Computed values

half-Heusler TiIrAs in F-43m was studied in r2SCAN, where its unit cell volume equals 205.9 Å³, its number of formula units Z equals 4 and its volume per atom equals 17.16 Å³. InGa$_{4}$P$_{2}$As$_{3}$ in R3m was studied in PET-MAD-S 1.6 (machine-learned potential), where its unit-cell volume (hexagonal axes) equals 686.4 Å³, its number of atoms in the cell equals 30 and its volume per atom equals 22.88 Å³. Within r2SCAN, CdZn$_{3}$S$_{3}$Te in R3m is found to have a cell volume V (hexagonal axes) of 549.8 Å³ and a number of atoms in the cell of 24. Within WC, SnPb2O6 in C2/m is found to have a cell volume of 229.5 Å³ and a number of formula units Z of 2. Within r2SCAN, NaLiTi$_{2}$H$_{2}$F$_{12}$ in C2/c is found to have a unit cell volume (72 atoms) of 897.8 Å³. Within PET-OMat-S (machine-learned potential), MoV4 in P-1 is found to have a unit cell volume of 69.46 Å³ and a number of formula units Z of 1. Within r²SCAN+rVV10, GeTa2Te6 in R-3m is found to have a unit cell volume (hexagonal axes, 27 atoms) of 761.7 Å³. Within PET-OMat-S (machine-learned potential), ZnCdAs$_{4}$ in F222 is found to have a unit cell volume of 586.7 Å³, a number of formula units Z of 4 and a volume per atom of 24.45 Å³.